Simulation summary

r2SCAN+rVV10 run on KSn2Br6 (space group C2/m) finished: cell volume = 641.5 Å³, number of atoms in the cell = 18
r²SCAN run on RaZnP2O7 (space group P-1) finished: cell volume (22 atoms) = 301.4 Å³